First-principles data

[PET-OMat-S (machine-learned potential)] Ti6ZrGe4(0001) surface (space group R-3m, no. 166), 7.0 Å film: specific surface energy = 1.68 J m⁻²
[r²SCAN] Mn4LuSi2(211) surface (space group P42/mnm, no. 136): specific surface energy = 1.65 J m⁻²
[r²SCAN] Nb2Sr6O11(1-11) surface (space group P1, no. 1) (remark: may be polar): specific surface energy = 1.11 J m⁻²
[r²SCAN] FeZrGe2(100) surface (space group Pbam, no. 55): specific surface energy = 1.64 J m⁻²
[GGA-PBEsol] YCa5Ge3(031) surface (space group Imm2, no. 44): specific surface energy = 0.61 J m⁻²
[r²SCAN] GaCuU(11-20) surface (space group P63/mmc, no. 194), top layer GaCuU, then GaCuU: specific surface energy = 1.50 J m⁻²
[r²SCAN] HfMgN2(10-17) surface (space group R-3m, no. 166), top layer half a layer of Mg, then N: specific surface energy = 1.78 J m⁻²
[r²SCAN] CN(210) surface (space group Pnnm, no. 58) (remark: may be polar): specific surface energy = 0.94 J m⁻²
[r²SCAN] InHf2(101) surface (space group I4/mmm, no. 139), top layer half a layer of In, then Hf: specific surface energy = 1.75 J m⁻²
[r²SCAN+rVV10] ZrHfInLiS6(021) surface (space group C2/c, no. 15) (remark: may be polar): specific surface energy = 0.68 J m⁻²
[r²SCAN] Ru2YSiC(001) surface (space group Cmcm, no. 63): specific surface energy = 2.24 J m⁻²
[r²SCAN] ScYN2(10-17) surface (space group R-3m, no. 166), top layer half a layer of Sc, then N: specific surface energy = 1.77 J m⁻²